Calculated properties

With GGA-PBEsol, we obtain for BaCuGeN (P4/nmm) a cell volume V of 148.7 Å³, a number of formula units Z of 2 and a volume per atom of 18.59 Å³.
With CHGNet 0.3.0 (machine-learned potential), we obtain for TiFe (Pm3̄m, no. 221) a unit cell volume of 25.82 Å³ and a number of formula units Z of 1.
With PET-OMAD-S (machine-learned potential), we obtain for AlB3P2Sb2 (Cmm2) a unit cell volume (Z = 2) of 266.7 Å³.
Calculations on CaY₂Te₃ (Immm, no. 71) with PET-MAD-S 1.6 (machine-learned potential) yield a volume of the unit cell of 362.8 Å³ and a number of formula units Z of 2.
With PET-OMAD-S (machine-learned potential), we obtain for Ge₅SSe₃Te (R3m, no. 160) a volume of the conventional unit cell (hexagonal axes) of 668.0 Å³ and a number of formula units Z of 3.
With HSE, we obtain for Sr₂In₂O₂Te₃ (C2/m, no. 12) a volume of the conventional unit cell (18 atoms) of 469.5 Å³ and a volume per atom of 26.08 Å³.
With r²SCAN, we obtain for Mg2CoH5 (C2/m) a cell volume V of 255.7 Å³, a number of atoms in the cell of 32 and a volume per atom of 7.990 Å³.
With r²SCAN, we obtain for TlI (F-43m) a conventional cell volume (8 atoms) of 489.2 Å³ and a volume per atom of 61.15 Å³.